Computed values

r²SCAN run on RuZrB4 (Cmmm) finished: mean atomic volume = 9.5 Å^3/atom
r²SCAN run on ErPtGe (Pnma) finished: ε_2^inter(3 eV) = 11, ε_2^inter(5 eV) = 9.6
r²SCAN+rVV10 run on RbKAgBi (Amm2) finished: electron DOS mass m_de = 0.22 m_e, effective density of states in the conduction band at 300 K = 2.5e+18 cm⁻³, spacing of the two lowest CBs = 0.27 eV, hole effective mass m_p* = 2.5 m_e, hole density-of-states effective mass = 4.1 m_e, valence band effective density of states N_v at 300 K = 2.1e+20 cm⁻³
HSE06 run on TcBaO4Br (C2/m) finished: calculated E_g (direct) = 2.25 eV, calculated E_gap with SO coupling = 2.08 eV
r²SCAN run on In3Au2Sr3 (Cmcm) finished: bare intraband plasma frequency ħω_p = 2.99 eV, lowest principal unscreened plasma frequency = 2.14 eV, lowest volume plasmon energy E_p = 10.20 eV, negative of the ratio of the real to the imaginary part of the permittivity at 633 nm = 0.33, solar energy absorption of an opaque layer = 41 %, visible light transmittance of a 10 nm film = 33 %
r²SCAN+U and HSE06 run on FeCoF5 (Immm) finished: maximum polar LO phonon wavenumber = 751 cm^-1
r²SCAN run on Fe9ZrY2 (R-3m) (remark: metallic, and in good metals electrons carry most of the heat) finished: K/μ = 2.12, compressional wave velocity = 5.20 km/s, transverse acoustic velocity = 2.80 km/s, mean sound velocity v_m = 3.12 km/s, characteristic Debye temperature Θ = 375 K, κ_ph,min = 0.98 W m-1 K-1
r²SCAN run on Sn3La5Ba (P6_3/mcm) finished: net magnetization = 0.44 μ_B/atom
r²SCAN run on PuPaN2Se (I4mm) finished: electron band mass = 1.70 m_e
r²SCAN run on NiMgAs (Pnma) finished: PDOS(E_F) of nickel 3d orbitals per eV per atom of Ni = 0.71, PDOS(E_F) of arsenic 4s orbitals per eV per atom of As = 0.036, PDOS(E_F) of arsenic 4p orbitals per eV per atom of As = 0.49
r²SCAN+rVV10 run on In2MnSe3S (P1) finished: K_0 = 34 GPa
MS1 run on AlHfS2 (R-3m) finished: mean atomic volume = 20.5 Å^3/atom